Compound & Case & Method & Theoretical minimum direct band gap [eV] & expt. \\
\hline
β-NaFeO2-type lithium gallium diselenide & with r2SCAN cell and atomic positions & PBE0 & 3.86 & band gap = 3.57 eV \\